Within PBEsol, VSn<sub>2</sub>PtS<sub>7</sub>Te in Cm, No. 8 is found to have a cell volume (24 atoms) of 542.9 Å³.

SiBi4Se7 in P-3m1 was studied in rVV10, where its cell volume V (Z = 1) equals 342.6 Å³.

Mg<sub>2</sub>ZnBN<sub>3</sub> in P6<sub>3</sub>/mmc, No. 194 was studied in r2SCAN, where its conventional cell volume (Z = 2) equals 169.3 Å³ and its volume per atom equals 12.09 Å³.

Within r²SCAN+D3(BJ), C<sub>4</sub>O<sub>6</sub> in P2<sub>1</sub>/c, No. 14 is found to have a unit-cell volume (20 atoms) of 221.8 Å³ and a volume per atom of 11.09 Å³.

CsLiHgTe<sub>2</sub> in I-4m2, No. 119 was studied in HSE06, where its unit cell volume equals 343.9 Å³ and its number of formula units Z equals 2.

Hg<sub>5</sub>ZnS<sub>5</sub>Te in Cm, No. 8 was studied in PET-OMat-S (machine-learned potential), where its cell volume V equals 719.8 Å³ and its number of formula units Z equals 2.

Ga2Al2TeSe5 in P1 was studied in r2SCAN, where its unit-cell volume (10 atoms) equals 262.2 Å³.

Within PBE, Cd<sub>2</sub>ZnS<sub>3</sub> in I-4m2, No. 119 is found to have a cell volume V (Z = 2) of 286.1 Å³.